compound & symmetry & method & remark & result \\
\hline
CdSb-type zinc monoarsenide & - & revPBE & - & unit cell volume (16 atoms) 329.9 Å³ \\
fluorite-type chromium(IV) oxide & - & LDA & - & unit cell volume 98.07 Å³; number of formula units Z 4 \\
alpha-strontium & - & r2SCAN0 & - & unit cell volume 233.0 Å³; number of atoms in the cell 4 \\
Sc3GaC & Pm-3m & PET-MAD-S 1.6 (machine-learned potential) & - & unit cell volume (Z = 1) 88.50 Å³ \\
monoclinic SrBi2Ni2O7 & C2, no. 5 & PBE+U & - & unit cell volume 407.3 Å³; number of atoms in the cell 24 \\
orthorhombic PbGe2Se3 & Cmcm, no. 63 & HSE12s & - & unit cell volume (Z = 4) 597.5 Å³ \\
tetragonal MgFeNi2C & P4/mmm, no. 123 & r2SCAN & doubtful & unit cell volume (5 atoms) 55.92 Å³ \\
monoclinic Cd5S2Se3 & C2/m, no. 12 & PBEsol & - & unit cell volume 426.8 Å³; number of formula units Z 2 \\
CuAu-type InGaAs2 & - & PET-OMat-S (machine-learned potential) & - & unit cell volume 106.7 Å³; number of formula units Z 1 \\
AlB2-type zirconium boride & - & PET-MAD-S 1.6 (machine-learned potential) & - & unit cell volume (Z = 1) 30.79 Å³; volume per atom 10.26 Å³ \\
ZrIrSn & P-62c & rVV10 & - & unit cell volume (18 atoms) 358.7 Å³ \\
perovskite strontium ferrate(IV) & - & LDA & - & unit cell volume 52.59 Å³; number of formula units Z 1 \\
tetragonal SmNiGe & I41md, no. 109 & PBEsol & - & unit cell volume 228.2 Å³; number of formula units Z 4 \\
B2 MgAg & Pm-3m & PBEsol & - & unit cell volume (Z = 1) 35.36 Å³ \\
rhombohedral WCu & R-3m, no. 166 & EAM (force field) & - & unit cell volume (hexagonal axes) 90.88 Å³; number of atoms in the cell 6 \\
rhombohedral Ti3TaC2N2 & R-3m, no. 166 & r2SCAN & - & unit cell volume (hexagonal axes, 24 atoms) 241.9 Å³; volume per atom 10.08 Å³ \\
cubic cesium trichlorostannate & Pm-3m, no. 221 & BEEF-vdW & - & unit cell volume (Z = 1) 183.9 Å³ \\
rhombohedral Ba3Cd3SbAs2H3 & R3, no. 146 & TM & - & unit cell volume (hexagonal axes) 833.8 Å³; number of atoms in the cell 36; volume per atom 23.16 Å³ \\
cubic LuNi4In & F-43m, no. 216 & LDA & - & unit cell volume (Z = 4) 315.3 Å³ \\
cubic YOs4Sb12 & Im-3, no. 204 & PET-OMAD-S (machine-learned potential) & - & unit cell volume (Z = 2) 803.7 Å³; volume per atom 23.64 Å³ \\
orthorhombic BiOS & Cmce, no. 64 & optB86b-vdW & - & unit cell volume 440.9 Å³; number of formula units Z 8; volume per atom 18.37 Å³ \\
rhombohedral YGaAl2O6 & R32, no. 155 & PBEsol & - & unit cell volume (hexagonal axes, 30 atoms) 290.7 Å³ \\
orthorhombic WMoSeS3 & Pnma, no. 62 & r2SCAN & - & unit cell volume (24 atoms) 475.2 Å³; volume per atom 19.80 Å³ \\
trigonal SrCaAu2In2 & P-3m1, no. 164 & OFR2 & - & unit cell volume 149.7 Å³; number of atoms in the cell 6 \\
RuAsTe & P21/c & r2SCAN & - & unit cell volume (12 atoms) 238.9 Å³; volume per atom 19.91 Å³ \\
Cs2KRhH6 & Fm-3m & vdW-DF2 & - & unit cell volume 733.1 Å³; number of atoms in the cell 40 \\
hexagonal TaNb4CN4 & P-6m2, no. 187 & PBE & - & unit cell volume 110.0 Å³; number of atoms in the cell 10; volume per atom 11.00 Å³ \\
orthorhombic MgZnHfO4 & Imma, no. 74 & MACE-MPA-0 (machine-learned potential) & - & unit cell volume 334.5 Å³; number of formula units Z 4 \\
MnPO4 & Cmcm & r2SCAN+U & - & unit cell volume 259.9 Å³; number of atoms in the cell 24 \\
hexagonal Mn3Co & P-6m2, no. 187 & MEAM (force field) & - & unit cell volume 47.93 Å³; number of formula units Z 1 \\
CsZn4As3 & P4/mmm & PET-OMAD-S (machine-learned potential) & - & unit cell volume 180.2 Å³; number of atoms in the cell 8 \\
rhombohedral Ca2LaBiO6 & R-3, no. 148 & r2SCAN & - & unit cell volume (hexagonal axes) 462.1 Å³; number of formula units Z 3 \\